Simulation summary

According to PBEsol, Bi₂CaIn₄ (space group C2/m) has a unit cell volume (14 atoms) of 382.3 Å³.